Computed values

We ran GGA-PBEsol on B1 strontium monoselenide and found that its cell volume V is 237.8 Å³ and its number of atoms in the cell is 8.

We ran r²SCAN on GaAlSe5 (I-4, tetragonal) and found that its unit-cell volume (Z = 2) is 354.0 Å³.

We ran r²SCAN on Be7Co4Ta3B (Fm-3m, cubic) and found that its unit cell volume is 1211 Å³ and its number of atoms in the cell is 120.

When PbTi2Zr2As (I4mm, tetragonal) is calculated with r²SCAN, the cell volume V (12 atoms) is 235.5 Å³.

When ZnMgO2 (R3m, rhombohedral) is calculated with r²SCAN, the conventional cell volume (hexagonal axes) is 141.9 Å³, the number of formula units Z is 3 and the volume per atom is 11.83 Å³.

We ran r²SCAN+rVV10 on Tl3CaO (P4/mmm, tetragonal) and found that its unit-cell volume is 345.2 Å³ and its number of formula units Z is 3.

We ran GGA-PBE on ZnCdTe2 (I4/mcm, tetragonal) and found that its unit cell volume is 431.2 Å³ and its number of formula units Z is 4.

We ran BLYP on V4GaS8 (F-43m, cubic) and found that its conventional cell volume is 988.5 Å³ and its number of atoms in the cell is 52.